{"compound": "D022 tantalum trialuminide", "space_group": "I4/mmm, #139", "method": "r2SCAN", "shear strain at peak stress [%]": 30, "ideal strength τ_max for (001)[100] shear [GPa]": 19.6}